First-principles data

| Crystal | Space group | Case | Functional | Remark | Result | measured |
|---|---|---|---|---|---|---|
| KNa5Br6 | C2/m | - | r2SCAN+rVV10 | - | formation energy relative to the convex hull 13 meV/atom; cohesive energy per atom 3.11 eV per atom; mass per unit volume 3.22 g/cm3 | - |
| monoclinic Y6AsP3Se2 | C2/m | - | r²SCAN | - | EFG tensor eigenvalue V_zz for As 0.98 ×10²¹ V/m²; As quadrupolar asymmetry parameter η_Q 0.37; magnitude of the As quadrupole coupling constant 7.37 MHz; highest pure quadrupole resonance frequency of arsenic 3.77 MHz; EFG tensor eigenvalue V_zz for Se -0.75 ×10²¹ V/m²; Se quadrupolar asymmetry parameter η_Q 0.09 | - |
| grossular (Ca3Al2Si3O12) | - | - | r²SCAN | - | low-frequency dielectric constant 8.6 | static permittivity = 8.53 (grossular, 298 K) |
| tetragonal La-Ru-Ir compound La8RuIr5 | I-4 | - | r²SCAN | - | EFG tensor eigenvalue V_zz for Ru -9.75 ×10²¹ V/m²; Ru quadrupolar asymmetry parameter η_Q 0.00; magnitude of the Ru quadrupole coupling constant 108 MHz; highest pure quadrupole resonance frequency of ruthenium 32.5 MHz | - |
| rhombohedral iron oxide (Fe13O14) | R-3 | - | r2SCAN+U | - | V/N 10.3 Å³/atom | - |
| rhombohedral Ir-Co compound Ir2Co5 | R-3m | +1.5% (0001) biaxial strain | GGA-PBEsol | - | a-axis lattice constant 2.625 Å; unit cell dimension c 42.31 Å; mass per unit volume 13.40 g/cm3; mean nearest-neighbour distance 2.473 Å; distance from cobalt to the closest atom in its first coordination shell 2.416 Å; largest Co–ligand distance in the first coordination shell 2.625 Å | - |
| orthorhombic Cu3SiO4 | Cccm | - | r2SCAN+U | - | mass per unit volume 4.67 g/cm3; ΔE vs. competing phases 73 meV/atom | - |
| monoclinic HfO2 | - | As_O defect, site multiplicity 4, Wyckoff letter e, coordinates 0.43 0.17 0.66 | r2SCAN with HSE06 band edges | further charges may be stable | transition level ε(+3/+1) measured from the VBM 2.56 eV; transition level ε(+3/+1) measured down from the CBM 3.12 eV; transition level ε(+1/-1) measured from the VBM 3.44 eV; transition level ε(+1/-1) measured down from the CBM 2.25 eV | - |
| trigonal lithium indium telluride (LiInTe2) | P-3m1 | +1.5% [11-20] uniaxial strain | GGA-PBEsol | - | V/N 26.3 Å³/atom | - |
| orthorhombic Fe-Co-Al compound FeCoAl2(001) surface | Imma | - | r²SCAN | - | specific surface energy 1.96 J m-2 | - |
| rhombohedral lanthanum lead hafnium oxide (La2PbHfO6) | R3 | - | HSE | - | strong-absorption onset (α = 10 μm⁻¹) 4.415 eV; reflectance at 589 nm 12.52 %; index of refraction n for 589 nm light 2.095; extinction coefficient k at 589 nm 0.000; index of refraction n for 193 nm light 2.462; extinction coefficient k at 193 nm 0.704 | - |
| cubic Sr-Tl compound SrTl3 | Pm-3m | - | r²SCAN | - | minimum Sr–Tl interatomic distance 3.50 Å | - |